CsMgTlTe2 [C2/m, #12], (0 1 0) surface plane, 7.0 Å thick layer by HSEsol → surface electron affinity 2.13 eV
V2SnO6 [P-31m], spins ferromagnetic by TM → DOS within ~0.4 eV of E_F 0.437 states/eV per atom, spin polarization near the Fermi level 92.77 %, maximum local spin moment 0.951 μ_B
Mn2Zr3S8 [C2/m, #12] by DFT-HSE06 → calculated bandgap 1.32 eV
LaFe2C2 [I4/mmm], +4.5% biaxial strain in the (001) plane by DFT-r2SCAN → frequency of the lowest Γ-point optical mode (negative values denote imaginary frequencies) 93.94 cm^-1
6-manganese tetraphosphide, electron transport by r2SCAN + spin-orbit coupling (remark: The undoped crystal's own electrons and holes change the coefficient by 10 μV/K or more up to 10¹⁸ per cm³ at 600 K and up to 10²⁰ at 900 K, and the second set's often at heavier doping and lower temperature too. Those values, of which some even have their sign reversed, hang on the gap, and on giving electrons and holes the same relaxation time. r2SCAN usually makes a gap too narrow) → 900 K Seebeck coefficient when doped to 1e+20 carriers per cubic centimeter -356 uV/K, 900 K Seebeck coefficient when doped to 1e+21 carriers per cubic centimeter -177 uV/K
Ag2Au5Ga [Pbam] by DFT-r2SCAN → mean interband ε″ (800–2500 nm) 45
CePrH2Cl4 [P-6m2, #187] by r2SCAN+rVV10 shifted to the HSE06 gap (remark: 4f levels left out) → direct absorption edge (α = 1 μm⁻¹) 4.34 eV, calculated absorption threshold measured from the band-gap energy 0.02 eV, α_direct at λ = 589 nm 0.00 per μm, photovoltaic efficiency limit of a 0.5 μm film from direct optical transitions 0.0 %
YPuI6 [C2, #5] by r2SCAN+rVV10 → saturation magnetic polarisation J_s 0.17 T
Cs2NiPt3Ge4 [C222, #21] by DFT-PBEsol → enthalpy of formation -0.39 eV atom⁻¹
NaPTeO5 [P-1, #2] by DFT-r2SCAN → volume per atom 13.3 Å³ per atom
Mg3Cu8Ga [R3m, #160] by DFT-r2SCAN → average QTAIM atomic volume of Mg 6.0 Å3, average QTAIM atomic volume of Cu 16.1 Å3, average QTAIM atomic volume of Ga 18.0 Å3
Sc2FeZn3 [R-3m, #166] by DFT-r2SCAN → imaginary part of the interband dielectric function at 0.5 eV 65, imaginary part of the interband dielectric function at 0.75 eV 41, imaginary part of the interband dielectric function at 1 eV 33, imaginary part of the interband dielectric function at 1.25 eV 24, imaginary part of the interband dielectric function at 1.5 eV 21, imaginary part of the interband dielectric function at 2 eV 15
beta-gallium(II) sulfide, neutral V_{Ga}, Ga-rich chemical potentials by r2SCAN+rVV10 → unrelaxed defect formation energy 4.47 eV
C16H8Br2F4N2 [P-1, #2] by r2SCAN+rVV10 → ΔE_hull 350 meV atom⁻¹, cohesive energy E_c 5.14 eV atom⁻¹, crystallographic density D_x 2.03 g/cm^3
C14H14N2S3 [P-1] by r2SCAN+rVV10 → hole effective mass m_h* at 9° to the [1−10] axis 0.64 m₀, hole effective mass m_h* at 20° to the [110] axis 6.5 m₀
KScSeS [R3m, #160], calculated at 600 K by DFT-r2SCAN → κ_L ∥ a (within one 100 nm grain) 2.2 W/(m K), intragranular κ_lat along the b axis (grain size 100 nm) 2.2 W/(m K), intragrain lattice thermal conductivity along c for a grain size of 100 nm 1.1 W/(m K)
La3Fe2O10 [C2/m, #12] by r2SCAN+U → enthalpy of formation -2.41 eV atom⁻¹
a-Te57.8Se27.2Ga9Si6 by r2SCAN+D3 (remark: a learned potential made the glass) → formation energy per atom (ΔE_f) -0.104 eV atom⁻¹
cubic yttrium oxide, V_{O}-V_{Y} complex by PBE0 (remark: the host may rearrange around v_O–v_Y(+2)) → association energy (positive means attraction) for (V_{O}-V_{Y})^{+2} formed from V_{O}^{+2} + V_{Y}^{0} 1.58 eV
WRu2Ir [Ama2, #40] by DFT-r2SCAN → W-site V_zz -7.69 ×10²¹ V/m²
Ta3W2V [P4/mmm, #123] by DFT-HSE06 → DOS within ~0.2 eV of E_F 0.861 states/eV per atom
CaPt5As [R-3, #148] by DFT-r2SCAN → enthalpy of formation -0.60 eV atom⁻¹
film of Ca2Si (100) on MgO (100) by r2SCAN+rVV10 → work of separation per unit area 0.51 J m-2, shortest interatomic distance across the interface 2.37 angstrom, interface dipole Δ 0.53 eV
Li2PaSe3 [Immm, #71] by r2SCAN+rVV10 → absolute value of the spin moment μ_S at the Pa site (SOC included) 0.89 μ_B